Simulation summary

[r2SCAN+D3(BJ)-ATM+SOC] rhombohedral TaNb2N3 (No. 155): energy relative to the composition-weighted average of TaN and NbN in their P-6m2 forms = -0.830 meV/atom
[PET-OMat-S (machine-learned potential)] GaAlP2 (P-4m2) (remark: without LO-TO splitting): maximum zone-center phonon frequency (no LO-TO splitting) = 424 1/cm
[r2SCAN meta-GGA] NaZrMnH6 (P4/nmm): optical dielectric constant calculated with r2SCAN = 6.77
[r2SCAN meta-GGA] trigonal YAlN2 (No. 156): direction-averaged hole mass m_h (harmonic mean) = 2.028 m0
[r2SCAN meta-GGA] orthorhombic CsLaMgTe2S (No. 63): theoretical density = 4.39 g/cm³, signed distance to the hull of all other phases (positive above) = 61 meV/atom, E_coh = 3.98 eV per atom
[SevenNet-l3i5 (machine-learned potential)] tetragonal ZrVB2 (No. 123): minimum optical phonon frequency ω_min at the Γ point (imaginary modes negative) = 108.1 1/cm
[r2SCAN meta-GGA] monoclinic Rb4CdO3 (No. 12): E_form = -1.11 eV per atom
[r2SCAN meta-GGA] tetragonal Pd2Be2Ge (No. 139): theoretical density = 7.80 g/cm³, signed distance to the hull of all other phases (positive above) = 243 meV/atom, E_coh = 4.15 eV per atom, DOS at the Fermi level = 0.31 per eV per atom